triclinic SmBO3(100) slab, O termination above O and Sm and, on the other side, 2 O termination above Sm; r²SCAN; mean surface energy 0.82 J/m²; filled surface states above valence top 0.59 eV; empty surface states below conduction bottom 0.74 eV; mean tensile surface stress averaged over directions 1.3 N/m
Y3Ru4Al12(10-11) slab (P63/mmc, hexagonal), Al (out of 4 Al) termination above 2 Al, Al, YAl, 2 Al, 4 Ru, 2 Al, YAl, Al, 2 Al, 4 Al and Al and, on the other side, 3 Al (out of 4 Al) termination above Al; r²SCAN; mean surface energy 1.83 J/m²; mean tensile surface stress averaged over directions 1.3 N/m